Calculated properties

## hexagonal ordered AlTe0.5Se0.5 [P-6m2, hexagonal]
HSE06+D3 results
volume of the conventional unit cell: 227.4 Å³
number of atoms in the cell: 8

## Bi2ScCrO6 [P21/c]
r²SCAN+U results
volume of the unit cell (Z = 2): 246.8 Å³
volume per atom: 12.34 Å³

## monoclinic calcium gallium selenide (CaGa2Se4) [C2/m, monoclinic]
r²SCAN+rVV10 results
unit-cell volume (Z = 2): 380.9 Å³
volume per atom: 27.21 Å³

## Y2Hf2O7 [C2/m]
DFT-r2SCAN results
unit cell volume: 355.6 Å³
number of atoms in the cell: 22